Calculated properties

- CrIn$_2$F$_4$ (P2/m, No. 10): r²SCAN+U+rVV10 (remark: has imaginary modes; without LO-TO splitting) top optical phonon 419 cm⁻¹
- Al$_5$N$_2$As$_3$ (Imm2, No. 44): r²SCAN (remark: without LO-TO splitting) top optical phonon 693 cm⁻¹
- Au7Ag2In2 (C2/m): PET-OMAD-S (machine-learned potential) (remark: without LO-TO splitting) top optical phonon 187 cm⁻¹
- Ga$_3$Cu$_2$ (P$\bar{3}$m1, No. 164), uniaxially strained by +0.75% along [0001]: GGA-PBEsol (remark: without LO-TO splitting) top optical phonon 223 cm⁻¹